GFN1-xTB (tight binding) gives SnSi9 (space group I-4) a conventional cell volume of 454.0 Å³, a number of formula units Z of 2 and a volume per atom of 22.70 Å³. r²SCAN gives Pt2Zn4GaAl (space group P-6m2) a volume of the unit cell of 124.3 Å³ and a number of atoms in the cell of 8. BLYP gives AlOSr$_3$ (space group Pm$\bar{3}$m, cubic) a cell volume V of 144.9 Å³ and a number of formula units Z of 1. GGA-PBEsol predicts that AuSe (space group C2/m, monoclinic) has a unit cell volume of 178.4 Å³, a number of atoms in the cell of 8 and a volume per atom of 22.30 Å³. PET-OMAD-S (machine-learned potential) predicts that chalcopyrite As$_2$SnZn has a volume of the unit cell (16 atoms) of 401.1 Å³. GGA-PBE predicts that Al$_2$Cu (space group C2/m, monoclinic) has a unit-cell volume (12 atoms) of 175.8 Å³. r²SCAN predicts that InTaO4 (space group Cmc21) has a unit cell volume of 311.3 Å³, a number of formula units Z of 4 and a volume per atom of 12.97 Å³. r²SCAN+rVV10 predicts that Ca8Sb2Te5 (space group Cmcm) has a unit cell volume (Z = 4) of 1994 Å³. r²SCAN gives GdPd$_2$Si (space group Pnma, orthorhombic) a unit-cell volume of 285.0 Å³ and a number of atoms in the cell of 16. r²SCAN predicts that Ag$_2$Pd$_5$Si$_3$ (space group P$\bar{1}$, triclinic) has a volume of the unit cell (Z = 8) of 1189 Å³ and a volume per atom of 14.86 Å³. GGA-PBEsol predicts that AlGaP$_2$ (space group R3m, rhombohedral) has a unit cell volume (hexagonal axes) of 243.6 Å³ and a number of formula units Z of 3. GGA-PBEsol predicts that Pd2ErSi2 (space group #139) has a unit cell volume (10 atoms) of 166.2 Å³ and a volume per atom of 16.62 Å³. GGA-PBE predicts that HgPb$_4$Pt (space group I422, tetragonal) has a unit-cell volume of 324.6 Å³ and a number of atoms in the cell of 12. r²SCAN gives La$_3$MgN (space group P4/mmm, tetragonal) a unit-cell volume of 135.2 Å³ and a number of formula units Z of 1. GGA-PBE predicts that β-tridymite-type BeF$_2$ has a volume of the conventional unit cell (Z = 4) of 186.7 Å³ and a volume per atom of 15.56 Å³. GGA-PBEsol predicts that L12 Co$_3$Ti has a unit cell volume (4 atoms) of 44.71 Å³. r²SCAN gives Chevrel LiMo$_6$S$_8$ a unit-cell volume (hexagonal axes, 45 atoms) of 820.4 Å³. DFT-LDA predicts that CGe$_7$ (space group P$\bar{4}$3m, cubic) has a unit cell volume (Z = 1) of 150.8 Å³. PBE+D3(BJ) gives B$_5$InN$_6$ (space group R32, rhombohedral) a volume of the conventional unit cell (hexagonal axes, 36 atoms) of 359.0 Å³. GGA-PBE predicts that HgTe$_2$Zn (space group P3m1, trigonal) has a cell volume of 132.4 Å³ and a number of formula units Z of 1. r²SCAN predicts that H$_6$MgMnV (space group F$\bar{4}$3m, cubic) has a unit-cell volume of 246.6 Å³ and a number of formula units Z of 4. PET-OMat-S (machine-learned potential) predicts that AgC$_4$InN$_4$ (space group P$\bar{4}$3m, cubic) has a unit-cell volume of 264.4 Å³ and a number of atoms in the cell of 10. r²SCAN+rVV10 gives BiScO3 (space group C2/c) a cell volume V of 542.0 Å³ and a number of atoms in the cell of 40. rSCAN gives Sc6In2O (space group Fm-3m) a cell volume V (36 atoms) of 721.0 Å³. vdW-DF3-opt1 gives AlCoInRh (space group F$\bar{4}$3m, cubic) a unit cell volume of 225.0 Å³, a number of formula units Z of 4 and a volume per atom of 14.06 Å³. SevenNet-0 (machine-learned potential) gives In$_3$N$_4$Sc (space group P3m1, trigonal) a cell volume V of 125.3 Å³, a number of atoms in the cell of 8 and a volume per atom of 15.67 Å³. r²SCAN predicts that MnO$_4$Ti$_{11}$ (space group P6$_3$/mmc, hexagonal) has a unit cell volume of 425.0 Å³ and a number of formula units Z of 2. r²SCAN+rVV10 predicts that F$_8$Ge$_2$Sn (space group C2/m, monoclinic) has a cell volume V (Z = 2) of 325.2 Å³. PET-OMat-S (machine-learned potential) predicts that MoNbSi$_8$Ti$_2$Zr$_4$ (space group Cm, monoclinic) has a volume of the unit cell (Z = 2) of 521.4 Å³. r²SCAN predicts that HfZr2Ni3PdAs4 (space group Pm) has a unit cell volume (11 atoms) of 181.7 Å³. SOGGA11 predicts that Na2CuPS4 (space group I-42m) has a volume of the unit cell (Z = 2) of 385.1 Å³. GGA-PBEsol predicts that Mg$_2$SSe (space group R3m, rhombohedral) has a unit-cell volume (hexagonal axes, 12 atoms) of 291.4 Å³.